First-principles data

Formula	Symmetry	Functional	DOS at the Fermi level (SOC included) [per eV per atom]
Au1 Ba2 In4 Sn3	P-4m2	DFT-r2SCAN	0.33
Ge4 La2 Pt3 Rh1	P-4m2	DFT-r2SCAN	0.55
Hf1 In1 Zn1	P6_3/mmc	DFT-r2SCAN	0.31
Ca2 Mg1 Sn2	P4/mbm	DFT-r2SCAN	0.33